DFT results

According to rMS-RPBEl, layered perovskite O4Sr2V (remark: other calculations of this phase find no net moment) has a net magnetic moment of 1.00 μB per formula unit.
According to r²SCAN+rVV10, Be3WN4 in P-43m has a net magnetic moment of 0.00 μB per formula unit.
At the DFT (PBEsol) level, monoclinic Co3Cu7Pt2 in #10 (remark: another spin order may be lower) shows a net magnetic moment of 5.40 μB per formula unit.
According to r²SCAN+U, Ni2V4O9 in Cc has a net magnetic moment of 2.00 μB per formula unit.
According to r2SCAN meta-GGA, Li3AmP2 in P-3m1 has a net magnetic moment of 0.00 μB per formula unit.
According to r²SCAN+rVV10, tetragonal Ag2S4SiZn in #121 has a net magnetic moment of 0.00 μB per formula unit.
At the DFT (PBEsol) level, GdPt4In in F-43m shows a net magnetic moment of 6.97 μB per formula unit.
At the DFT (PBE) level, orthorhombic CoCuPt2 in #47 shows a net magnetic moment of 2.62 μB per formula unit.
At the r2SCAN meta-GGA level, monoclinic In3Na2Zn in #8 shows a net magnetic moment of 0.00 μB per formula unit.
According to r2SCAN meta-GGA, cubic CaCu3Mn2O12Ru2 in #201 (remark: the magnetic order is undecided) has a net magnetic moment of 5.0 μB per formula unit.
According to r2SCAN meta-GGA, hexagonal Ga2Pd2TiV in #194 has a net magnetic moment of 0.00 μB per formula unit.
At the r2SCAN meta-GGA level, rhombohedral barium calcium tungstate (Ba2CaWO6) in #148 shows a net magnetic moment of 0.00 μB per formula unit.